DFT results

a-Ge–Te (36 at.% Ge and 64 at.% Te); DFT-HSE06 (remark: a learned potential made the glass); computed gap without tail states 1.187 eV